First-principles data

- BiCrIrO6 [P42nm]: r2SCAN+U size of the spin moment per chromium atom with spin-orbit interaction included 2.36 Bohr magnetons, size of the spin moment per iridium atom with spin-orbit interaction included 0.40 Bohr magnetons, spin contribution to the total magnetic moment with SOC 2.00 μB per formula unit
- Tl2HgMnCl6 [C2/m]: r2SCAN+U+rVV10 size of the spin moment per manganese atom with spin-orbit interaction included 4.44 Bohr magnetons
- Hf1 O3 Pu1 [Pnma, No. 62]: r2SCAN size of the spin moment per plutonium atom with spin-orbit interaction included 4.74 Bohr magnetons
- Fe1 Ir1 Sc1 [Imma, No. 74]: r2SCAN size of the spin moment per scandium atom with spin-orbit interaction included 0.28 Bohr magnetons, size of the spin moment per iron atom with spin-orbit interaction included 2.80 Bohr magnetons, size of the spin moment per iridium atom with spin-orbit interaction included 0.33 Bohr magnetons, spin contribution to the total magnetic moment with SOC 2.57 μB per formula unit
- Ra2BiAmO6 [C2/m]: r2SCAN size of the spin moment per americium atom with spin-orbit interaction included 4.01 Bohr magnetons
- F9 O1 Re1 Sb1 [P2₁/c, No. 14]: r2SCAN+rVV10 size of the spin moment per rhenium atom with spin-orbit interaction included 0.33 Bohr magnetons
- Ra₂AlCmO₅ [P2₁/m, No. 11]: r2SCAN magnitude of the Cm spin magnetic moment with spin-orbit coupling 6.10 Bohr magnetons
- BiAmV2O8 [I-4m2]: r2SCAN size of the spin moment per americium atom with spin-orbit interaction included 5.23 Bohr magnetons
- Br6 In2 Mn1 Pb1 [P2₁/c, No. 14]: r2SCAN+U+rVV10 size of the spin moment per manganese atom with spin-orbit interaction included 4.55 Bohr magnetons
- Ga2 Hf2 Ti1 [P4/mbm, No. 127]: r2SCAN size of the spin moment per titanium atom with spin-orbit interaction included 1.22 Bohr magnetons
- cerium ditelluride (CeTe₂) [P4/nmm, No. 129]: r2SCAN+rVV10 size of the spin moment per cerium atom with spin-orbit interaction included 1.02 Bohr magnetons
- Nb1 O5 W1 [C2/c, No. 15]: r2SCAN+U size of the spin moment per tungsten atom with spin-orbit interaction included 0.41 Bohr magnetons
- Cs2TlCuBr5 [Cmc21]: r2SCAN+U+rVV10 size of the spin moment per thallium atom with spin-orbit interaction included 0.20 Bohr magnetons
- Br3 Cl1 Cu1 Tl2 [Immm, No. 71]: r2SCAN+rVV10 size of the spin moment per copper atom with spin-orbit interaction included 0.45 Bohr magnetons
- FrZnCmS3 [Cmcm]: r2SCAN+rVV10 magnitude of the Cm spin magnetic moment with spin-orbit coupling 6.49 Bohr magnetons
- HfZrAg4 [P4/mmm]: r2SCAN size of the spin moment per hafnium atom with spin-orbit interaction included 0.26 Bohr magnetons, size of the spin moment per zirconium atom with spin-orbit interaction included 0.36 Bohr magnetons, spin contribution to the total magnetic moment with SOC 0.10 μB per formula unit